formula	space group	functional	result	experiment
rutile-type FeF2	-	HSE06	optical permittivity ε_opt 2.39; n 1.55; Δn 0.006; electronic zero-frequency reflectivity R(0) 0.046; electronic polarizability 2.78 Å³ per formula unit	refractive index 1.514 (at 589 nm, middle principal value)
Ca2Ru7O18	P-1	PBEsol+U	optical permittivity ε_opt 13.8; ε_ionic 17.6; n 3.71; Δn 0.309; electronic zero-frequency reflectivity R(0) 0.331; electronic polarizability 59.7 Å³ per formula unit	-